According to GFN1-xTB (tight binding), C3Si2 [No. 44] has a cell volume (20 atoms) of 201.2 Å³ and a volume per atom of 10.06 Å³.
According to rigid-ion Morse (force field), SrAl2SnO6 [No. 155] has a cell volume V (hexagonal axes, 30 atoms) of 315.4 Å³.
At the r2SCAN meta-GGA level, La4B2N5 [No. 12] shows a unit cell volume (Z = 2) of 329.3 Å³.
At the r2SCAN meta-GGA level, K2S3 [Cmc21] shows a volume of the conventional unit cell (Z = 4) of 545.8 Å³.